r2SCAN+U predicts that NiInF6 (P-1) (remark: without LO-TO splitting) has a highest optical phonon frequency at Γ of 596 1/cm.
DFT-r2SCAN gives Ca4OCl6 (P6_3mc) (remark: without LO-TO splitting) a highest optical phonon frequency at Γ of 427 1/cm.
DFT-r2SCAN predicts that RuGa2 (Fddd) (external pressure of 4.5 GPa) (remark: without LO-TO splitting) has a highest optical phonon frequency at Γ of 304 1/cm.
PET-OMat-S (machine-learned potential) predicts that W6CoPtNi4 (Amm2) (remark: without LO-TO splitting) has a highest optical phonon frequency at Γ of 233 1/cm.